{"compound": "Zr3Ni4Sb4", "space_group": "#121", "method": "r2SCAN meta-GGA", "magnetic moment per formula unit [μB]": 0.00}
{"compound": "Lu2TiTa2Si4", "space_group": "#4", "method": "r2SCAN meta-GGA", "magnetic moment per formula unit [μB]": 0.00}
{"compound": "Mg2Ga2O5", "space_group": "#57", "method": "r2SCAN meta-GGA", "magnetic moment per formula unit [μB]": 0.00}
{"compound": "Ag2NiF4", "space_group": "Pbam", "method": "r2SCAN+U", "magnetic moment per formula unit [μB]": 0.00}
{"compound": "VW3Se7Te", "space_group": "#156", "method": "HSE06+D3(BJ)", "remark": "another spin order may be lower", "magnetic moment per formula unit [μB]": 1.00}
{"compound": "CoCu2Al3", "space_group": "P4/mmm", "method": "GGA-PBEsol", "magnetic moment per formula unit [μB]": 0.33}
{"compound": "CrMoS4Cl", "space_group": "P4/nmm", "method": "HSE06 hybrid DFT", "magnetic moment per formula unit [μB]": 0.00}
{"compound": "Sc2Zr2O7", "space_group": "#8", "method": "r2SCAN meta-GGA", "magnetic moment per formula unit [μB]": 0.00}